r2SCAN meta-GGA run on NbCuSi [P4/nmm] finished: unit cell volume (6 atoms) = 83.58 Å³
PET-MAD-S 1.6 (machine-learned potential) run on trigonal In2GaP2As [P3m1, No. 156] finished: volume of the conventional unit cell = 148.7 Å³, number of formula units Z = 1
r2SCAN meta-GGA run on hexagonal La5Mg [P-62m, No. 189] finished: cell volume V = 208.9 Å³, number of atoms in the cell = 6, volume per atom = 34.81 Å³
rVV10 run on SrPbO2 [P4mm] finished: unit cell volume (Z = 1) = 74.27 Å³, volume per atom = 18.57 Å³
SevenNet-0 (machine-learned potential) run on CaCdH2O2F2 [Pm] finished: volume of the conventional unit cell = 99.04 Å³, number of formula units Z = 1
DFT (PBEsol) run on Cs2SnPbCl6 [P4/mmm] finished: conventional cell volume (Z = 1) = 344.7 Å³, volume per atom = 34.47 Å³
r2SCAN meta-GGA run on tetragonal Ti2Ni2Pd2InAl [P-4m2, No. 115] finished: unit cell volume = 116.3 Å³, number of atoms in the cell = 8
r²SCAN+D3 run on hexagonal CaZnOS [P63mc, No. 186] finished: cell volume (Z = 2) = 135.8 Å³
OFR2 run on hcp Au [P63/mmc, No. 194] finished: cell volume V (2 atoms) = 34.40 Å³
r²SCANh run on orthorhombic NaPrTc2O6 [Pmn21, No. 31] finished: volume of the unit cell (20 atoms) = 235.6 Å³
DFT (PBE) run on orthorhombic PrNi2BGe [Cmcm, No. 63] finished: unit cell volume = 307.4 Å³, number of formula units Z = 4, volume per atom = 15.37 Å³
r²SCAN+D3(BJ) run on rhombohedral ScFBrI [R3m, No. 160] finished: unit cell volume (hexagonal axes, Z = 3) = 278.3 Å³